DFT results

tetragonal BaO2 (#139), (001) plane strained biaxially by -2.4% by PBEsol → lowest q = 0 optical phonon frequency ν_opt (minus sign if imaginary) 166.1 cm-1, orientation-averaged phonon thermal conductivity at room temperature 6.847 W/(m K), κ_lat ⊥ c at room temperature 7.744 W/(m K), κ_L along the c axis at room temperature 5.054 W/(m K), orientation-averaged phonon thermal conductivity at room temperature for isotopically pure material 6.877 W/(m K)
HfWO5 (#51), under 10 GPa pressure by PET-MAD-S 1.6 (machine-learned potential) → lowest q = 0 optical phonon frequency ν_opt (minus sign if imaginary) -211.9 cm-1